Formula, Symmetry, Method, Result
K2MnBr2F2, "I4/mmm, tetragonal", r²SCAN+U, mean Bader basin volume (K) 19.1 Å³; mean Bader basin volume (Mn) 11.0 Å³; mean Bader basin volume (Br) 38.2 Å³; mean Bader basin volume (F) 15.3 Å³
Cs3UNp2Se6 (cesium uranium neptunium selenide), "C2/m, monoclinic", r²SCAN+rVV10, effective density of valence states at 300 K 2.8e+20 per cm³; distance to the next valence band of its spin 0.00 eV; distance to the valence top of the other spin 2.19 eV